Calculated properties

## monoclinic W5Mo4 [C2/m, #12]
MACE-MPA-0 (machine-learned potential) results
volume of the conventional unit cell: 285.7 Å³
number of atoms in the cell: 18

## CsCl-type ZnEr
r²SCAN results
volume of the conventional unit cell (Z = 1): 43.62 Å³